Simulation summary

Cd2 Mg1 O4 Zn1 (P3m1) by SevenNet-0+D3(BJ) (machine-learned potential) → cell volume V 113.9 Å³, number of formula units Z 1
In2AlBZrO6 (R3m) by MACE-MPA-0 (machine-learned potential) → cell volume V (hexagonal axes) 520.5 Å³, number of atoms in the cell 33, volume per atom 15.77 Å³